First-principles data

[r²SCAN, against HSE06's band edges] 4H-silicon carbide, Cl_Si: defect's donor level, below the conduction-band bottom = 2.06 eV, defect's acceptor level, above the valence-band top = 2.12 eV, defect's deepest level, from the nearer band edge = 1.08 eV
[r²SCAN and r²SCAN+rVV10] Ba3As4 [#43]: highest polar longitudinal frequency = 235 cm-1
[r²SCAN] Au5Zn2In [#65]: plasma frequency = 6.64 eV, rms Fermi velocity = 11.0 ×10⁵ m/s, resistivity times mean free path = 13.0 ×10⁻¹⁶ Ω m², lowest plasma frequency = 6.42 eV, highest plasma frequency = 6.78 eV, resistivity times mean free path along best axis = 12.1 ×10⁻¹⁶ Ω m²
[r²SCAN] Ca2LaPd4Ga2 [#12]: states at the Fermi level = 0.49 per eV per atom
[r²SCAN] Pt5GeAs [#123]: states at Fermi level with spin-orbit coupling = 0.63 per eV per atom
[r²SCAN] Sc3ZrSn2 [#65]: permittivity at 633 nm (ε1) = 0.36, permittivity at 633 nm (ε2) = 19
[r²SCAN] TlCd(NO2)3 [#146]: electron mass (in the ab plane) = 3.1 m_e, electron mass (along c) = 4.0 m_e
[HSE06 + spin-orbit coupling] ZrP2O7 [Pnnm], electrons: highest power factor over relaxation time (300 K) = 6.1 ×10¹⁰ W/(m K² s), highest power factor over relaxation time (600 K) = 18 ×10¹⁰ W/(m K² s), highest power factor over relaxation time (900 K) = 28 ×10¹⁰ W/(m K² s)
[r²SCAN+rVV10 and r²SCAN] HgZnSe2 [#115]: strongest infrared line = 151 cm-1, strongest infrared line's intensity = 323 km/mol, total infrared intensity = 772 km/mol, highest polar longitudinal frequency = 223 cm-1
[r²SCAN+U] Mn2AsO6 [#136]: permittivity at 633 nm (ε1) = 2.9, permittivity at 633 nm (ε2) = 2.1
[r²SCAN] Ag2MgF4 [#139] (remark: has imaginary modes): most imaginary phonon frequency = -109 cm-1, highest phonon frequency = 611 cm-1, highest longitudinal phonon frequency at gamma = 611 cm-1
[r²SCAN+DMFT at 600 K with a fixed double counting] Ta7Fe6 [R-3m]: magnetic ions' share of the states at the poorer edge of the gap by DMFT, taken as 0 if there is no gap or a wide band sets it = 0.00 %, mean lasting moment of the Fe atoms by DMFT = 0.71 μB
[r²SCAN+D3(BJ)] ZrHfSe4 [#10]: volume = 25 Å³ per atom
[MS1] InB6N4As3 [#44], -2.4% isotropic strain within the (010) plane: computed band gap = 0.0 eV
[r²SCAN] Fe3Co3Ga2 [Pmmm]: field gradient Vzz (Ga) = 2.85 ×10²¹ V/m², field gradient's asymmetry (Ga) = 0.10, quadrupole coupling size (Ga) = 11.8 MHz, highest NQR line (Ga) = 5.89 MHz
[r²SCAN+rVV10] MnNpSe4 [#10]: energy of formation = -1.0 eV per atom